With HSE06 with spin–orbit coupling, we obtain for Zn0.625Cd0.375Te/Hg0.125Mg0.875Se0.4375Te0.5625 on GaSb(001) an electron barrier from Zn₀.₆₂₅Cd₀.₃₇₅Te into Hg₀.₁₂₅Mg₀.₈₇₅Se₀.₄₃₇₅Te₀.₅₆₂₅ of -0.075 eV, a hole barrier from Zn₀.₆₂₅Cd₀.₃₇₅Te into Hg₀.₁₂₅Mg₀.₈₇₅Se₀.₄₃₇₅Te₀.₅₆₂₅ of 0.748 eV, a computed band gap E_g of Zn₀.₆₂₅Cd₀.₃₇₅Te of 1.615 eV and a computed band gap E_g of Hg₀.₁₂₅Mg₀.₈₇₅Se₀.₄₃₇₅Te₀.₅₆₂₅ of 2.288 eV.

With a dielectric-dependent hybrid with spin–orbit coupling, we obtain for the Ba₀.₅Ca₀.₅Sn₀.₇₅Ge₀.₂₅O₃/LaAlₓY₁₋ₓO₃ (x = 0.75) interface, coherently strained to (001)-oriented Ba₀.₅Ca₀.₅Sn₀.₇₅Ge₀.₂₅O₃ (remark: this method failed a lab check: barrier for electrons) an electron barrier from Ba₀.₅Ca₀.₅Sn₀.₇₅Ge₀.₂₅O₃ into LaAl₀.₇₅Y₀.₂₅O₃ of 3.261 eV.

Calculations on Al0.625Ga0.375As0.875P0.125/GaAs on GaAs(001) with HSE06 with spin–orbit coupling yield an electron barrier from Al₀.₆₂₅Ga₀.₃₇₅As₀.₈₇₅P₀.₁₂₅ into GaAs of -0.237 eV, a hole barrier from Al₀.₆₂₅Ga₀.₃₇₅As₀.₈₇₅P₀.₁₂₅ into GaAs of -0.407 eV, a computed band gap E_g of Al₀.₆₂₅Ga₀.₃₇₅As₀.₈₇₅P₀.₁₂₅ of 1.949 eV and a computed band gap E_g of GaAs of 1.304 eV.

Calculations on the lead hafnate/SrₓPb₁₋ₓSnO₃ (x = 0.5) interface, coherently strained to (001)-oriented PbHfO₃ with a dielectric-dependent hybrid with spin–orbit coupling (remark: this method failed a lab check: barrier for electrons) yield an electron barrier from PbHfO₃ into Sr₀.₅Pb₀.₅SnO₃ of -0.688 eV.

Calculations on BaZr0.5Sn0.5O3/Sr0.5Pb0.5Zr0.75Hf0.25O3 on Sr0.5Pb0.5Zr0.75Hf0.25O3(001) with a dielectric-dependent hybrid with spin–orbit coupling (remark: this method failed a lab check: barrier for electrons) yield an electron barrier from BaZr₀.₅Sn₀.₅O₃ into Sr₀.₅Pb₀.₅Zr₀.₇₅Hf₀.₂₅O₃ of -1.042 eV.

Calculations on the In₀.₀₆₂₅Al₀.₉₃₇₅As₀.₇₅Sb₀.₂₅/In₀.₄₃₇₅Al₀.₅₆₂₅As₀.₈₇₅Sb₀.₁₂₅ interface, coherently strained to (001)-oriented InP with HSE06 with spin–orbit coupling yield an electron barrier from In₀.₀₆₂₅Al₀.₉₃₇₅As₀.₇₅Sb₀.₂₅ into In₀.₄₃₇₅Al₀.₅₆₂₅As₀.₈₇₅Sb₀.₁₂₅ of -0.188 eV, a hole barrier from In₀.₀₆₂₅Al₀.₉₃₇₅As₀.₇₅Sb₀.₂₅ into In₀.₄₃₇₅Al₀.₅₆₂₅As₀.₈₇₅Sb₀.₁₂₅ of -0.0291 eV, a computed band gap E_g of In₀.₀₆₂₅Al₀.₉₃₇₅As₀.₇₅Sb₀.₂₅ of 1.54 eV and a computed band gap E_g of In₀.₄₃₇₅Al₀.₅₆₂₅As₀.₈₇₅Sb₀.₁₂₅ of 1.33 eV.

With HSE06 with spin–orbit coupling, we obtain for the In₀.₇₅Ga₀.₂₅As₀.₇₅Sb₀.₂₅/indium arsenide interface, coherently strained to (001)-oriented Al₀.₀₆₂₅Ga₀.₉₃₇₅Sb an electron barrier from In₀.₇₅Ga₀.₂₅As₀.₇₅Sb₀.₂₅ into InAs of -0.064 eV, a hole barrier from In₀.₇₅Ga₀.₂₅As₀.₇₅Sb₀.₂₅ into InAs of 0.215 eV, a computed band gap E_g of In₀.₇₅Ga₀.₂₅As₀.₇₅Sb₀.₂₅ of 0.105 eV and a computed band gap E_g of InAs of 0.256 eV.

Calculations on the silicon/Si₀.₂₅Ge₀.₆₂₅Sn₀.₁₂₅ interface, coherently strained to (001)-oriented Si₀.₇₅Ge₀.₂₅ with HSE06 with spin–orbit coupling yield an electron barrier from Si into Si₀.₂₅Ge₀.₆₂₅Sn₀.₁₂₅ of 0.352 eV, a hole barrier from Si into Si₀.₂₅Ge₀.₆₂₅Sn₀.₁₂₅ of -0.926 eV, a computed band gap E_g of Si of 0.961 eV and a computed band gap E_g of Si₀.₂₅Ge₀.₆₂₅Sn₀.₁₂₅ of 0.387 eV.

Calculations on the cadmium selenide/magnesium selenide interface, coherently strained to (001)-oriented ZnTe with HSE06 with spin–orbit coupling yield an electron barrier from CdSe into MgSe of 1.28 eV, a hole barrier from CdSe into MgSe of 0.730 eV, a computed band gap E_g of CdSe of 1.38 eV and a computed band gap E_g of MgSe of 3.39 eV.

Calculations on the In₀.₇₅Ga₀.₂₅As₀.₆₈₇₅P₀.₃₁₂₅/In₀.₃₇₅Al₀.₆₂₅As₀.₇₅P₀.₂₅ interface, coherently strained to (001)-oriented InP with HSE06 with spin–orbit coupling yield an electron barrier from In₀.₇₅Ga₀.₂₅As₀.₆₈₇₅P₀.₃₁₂₅ into In₀.₃₇₅Al₀.₆₂₅As₀.₇₅P₀.₂₅ of 0.775 eV, a hole barrier from In₀.₇₅Ga₀.₂₅As₀.₆₈₇₅P₀.₃₁₂₅ into In₀.₃₇₅Al₀.₆₂₅As₀.₇₅P₀.₂₅ of 0.220 eV, a computed band gap E_g of In₀.₇₅Ga₀.₂₅As₀.₆₈₇₅P₀.₃₁₂₅ of 0.756 eV and a computed band gap E_g of In₀.₃₇₅Al₀.₆₂₅As₀.₇₅P₀.₂₅ of 1.75 eV.

Calculations on Si0.125Ge0.875/GaP0.5Sb0.5 on GaAs(110) with HSE06 with spin–orbit coupling (remark: this method failed a lab check: barrier for electrons) yield an electron barrier from Si₀.₁₂₅Ge₀.₈₇₅ into GaP₀.₅Sb₀.₅ of 0.180 eV.

With HSE06 with spin–orbit coupling, we obtain for ZnSe0.9375Te0.0625/ZnS0.625Te0.375 on GaAs(001) an electron barrier from ZnSe₀.₉₃₇₅Te₀.₀₆₂₅ into ZnS₀.₆₂₅Te₀.₃₇₅ of 0.134 eV, a hole barrier from ZnSe₀.₉₃₇₅Te₀.₀₆₂₅ into ZnS₀.₆₂₅Te₀.₃₇₅ of -0.284 eV, a computed band gap E_g of ZnSe₀.₉₃₇₅Te₀.₀₆₂₅ of 2.180 eV and a computed band gap E_g of ZnS₀.₆₂₅Te₀.₃₇₅ of 2.030 eV.

With HSE06 with spin–orbit coupling, we obtain for the Al₀.₅Ga₀.₅As₀.₆₂₅Sb₀.₃₇₅/Al₀.₀₆₂₅Ga₀.₉₃₇₅As₀.₃₇₅Sb₀.₆₂₅ interface, coherently strained to (001)-oriented InP an electron barrier from Al₀.₅Ga₀.₅As₀.₆₂₅Sb₀.₃₇₅ into Al₀.₀₆₂₅Ga₀.₉₃₇₅As₀.₃₇₅Sb₀.₆₂₅ of -0.270 eV, a hole barrier from Al₀.₅Ga₀.₅As₀.₆₂₅Sb₀.₃₇₅ into Al₀.₀₆₂₅Ga₀.₉₃₇₅As₀.₃₇₅Sb₀.₆₂₅ of -0.405 eV, a computed band gap E_g of Al₀.₅Ga₀.₅As₀.₆₂₅Sb₀.₃₇₅ of 1.388 eV and a computed band gap E_g of Al₀.₀₆₂₅Ga₀.₉₃₇₅As₀.₃₇₅Sb₀.₆₂₅ of 0.713 eV.

Calculations on the Hg₀.₃₇₅Cd₀.₆₂₅Se₀.₅₆₂₅Te₀.₄₃₇₅/Zn₀.₄₃₇₅Cd₀.₀₆₂₅Mg₀.₅Te interface, coherently strained to (001)-oriented CdTe with HSE06 with spin–orbit coupling yield an electron barrier from Hg₀.₃₇₅Cd₀.₆₂₅Se₀.₅₆₂₅Te₀.₄₃₇₅ into Zn₀.₄₃₇₅Cd₀.₀₆₂₅Mg₀.₅Te of 1.456 eV, a hole barrier from Hg₀.₃₇₅Cd₀.₆₂₅Se₀.₅₆₂₅Te₀.₄₃₇₅ into Zn₀.₄₃₇₅Cd₀.₀₆₂₅Mg₀.₅Te of 0.243 eV, a computed band gap E_g of Hg₀.₃₇₅Cd₀.₆₂₅Se₀.₅₆₂₅Te₀.₄₃₇₅ of 0.416 eV and a computed band gap E_g of Zn₀.₄₃₇₅Cd₀.₀₆₂₅Mg₀.₅Te of 2.115 eV.

Calculations on the Si₁₋ₓGeₓ (x = 0.09375)/Si₁₋ₓGeₓ (x = 0.28125) interface, coherently strained to (001)-oriented Si₀.₉₀₆₂₅Ge₀.₀₉₃₇₅ with HSE06 with spin–orbit coupling yield an electron barrier from Si₀.₉₀₆₂₅Ge₀.₀₉₃₇₅ into Si₀.₇₁₈₇₅Ge₀.₂₈₁₂₅ of 0.074 eV, a hole barrier from Si₀.₉₀₆₂₅Ge₀.₀₉₃₇₅ into Si₀.₇₁₈₇₅Ge₀.₂₈₁₂₅ of -0.195 eV, a computed band gap E_g of Si₀.₉₀₆₂₅Ge₀.₀₉₃₇₅ of 1.080 eV and a computed band gap E_g of Si₀.₇₁₈₇₅Ge₀.₂₈₁₂₅ of 0.959 eV.

With a dielectric-dependent hybrid with spin–orbit coupling, we obtain for BaZrO3/PbSnO3 on BaSnO3(001) (remark: this method failed a lab check: barrier for electrons) an electron barrier from BaZrO₃ into PbSnO₃ of -1.537 eV.